DFT results

## hexagonal TiCuGa in P6<sub>3</sub>/mmc, hexagonal
r2SCAN results
reflectivity (450 nm): 44 %
reflectivity (550 nm): 48 %
reflectivity (633 nm): 52 %
reflectivity (650 nm): 53 %

## hexagonal Yb<sub>5</sub>Pb<sub>3</sub> in P6<sub>3</sub>/mcm, hexagonal
r2SCAN results
reflectivity (450 nm): 47 %
reflectivity (550 nm): 47 %
reflectivity (633 nm): 45 %
reflectivity (650 nm): 46 %

## orthorhombic Au<sub>2</sub>AgSb in Pmc2<sub>1</sub>, orthorhombic
r2SCAN results
reflectivity (450 nm): 64 %
reflectivity (550 nm): 69 %
reflectivity (633 nm): 73 %
reflectivity (650 nm): 73 %

## orthorhombic NbPdZn in Cmcm, orthorhombic
r2SCAN results
reflectivity (450 nm): 51 %
reflectivity (550 nm): 63 %
reflectivity (633 nm): 68 %
reflectivity (650 nm): 69 %

## orthorhombic CaPdGa<sub>3</sub> in Cmcm, orthorhombic
r2SCAN results
reflectivity (450 nm): 51 %
reflectivity (550 nm): 61 %
reflectivity (633 nm): 59 %
reflectivity (650 nm): 58 %

## cubic LaScMgIn in F-43m, cubic
r2SCAN results
reflectivity (450 nm): 55 %
reflectivity (550 nm): 53 %
reflectivity (633 nm): 58 %
reflectivity (650 nm): 58 %

## monoclinic Pr<sub>2</sub>Co<sub>6</sub>Al<sub>19</sub> in C2/m, monoclinic
r2SCAN results
reflectivity (450 nm): 50 %
reflectivity (550 nm): 51 %
reflectivity (633 nm): 50 %
reflectivity (650 nm): 50 %

## monoclinic BaIn<sub>2</sub>Sn<sub>8</sub> in C2/m, monoclinic
r2SCAN results
reflectivity (450 nm): 71 %
reflectivity (550 nm): 72 %
reflectivity (633 nm): 72 %
reflectivity (650 nm): 72 %

## orthorhombic TbPtGe in Pnma, orthorhombic
r2SCAN results
reflectivity (450 nm): 38 %
reflectivity (550 nm): 44 %
reflectivity (633 nm): 45 %
reflectivity (650 nm): 45 %

## monoclinic Zr<sub>8</sub>Co<sub>2</sub>C in C2/m, monoclinic
r2SCAN results
reflectivity (450 nm): 51 %
reflectivity (550 nm): 53 %
reflectivity (633 nm): 55 %
reflectivity (650 nm): 56 %

## Sr5Au5Zn2 in C2/m
r2SCAN results
reflectivity (450 nm): 53 %
reflectivity (550 nm): 52 %
reflectivity (633 nm): 58 %
reflectivity (650 nm): 60 %

## orthorhombic Ta<sub>2</sub>NbB<sub>4</sub> in Immm, orthorhombic
r2SCAN results
reflectivity (450 nm): 49 %
reflectivity (550 nm): 49 %
reflectivity (633 nm): 54 %
reflectivity (650 nm): 56 %

## Sc6ZnBi2 in P-62m
r2SCAN results
reflectivity (450 nm): 38 %
reflectivity (550 nm): 40 %
reflectivity (633 nm): 45 %
reflectivity (650 nm): 45 %

## Zr3Ag4Zn2 in Cccm
r2SCAN results
reflectivity (450 nm): 64 %
reflectivity (550 nm): 67 %
reflectivity (633 nm): 67 %
reflectivity (650 nm): 67 %

## orthorhombic La<sub>3</sub>ZrAs<sub>4</sub> in Cmmm, orthorhombic
r2SCAN+rVV10 results
reflectivity (450 nm): 36 %
reflectivity (550 nm): 38 %
reflectivity (633 nm): 38 %
reflectivity (650 nm): 37 %

## monoclinic Pd<sub>6</sub>Pt<sub>2</sub>Sn in C2/m, monoclinic
r2SCAN results
reflectivity (450 nm): 60 %
reflectivity (550 nm): 65 %
reflectivity (633 nm): 69 %
reflectivity (650 nm): 69 %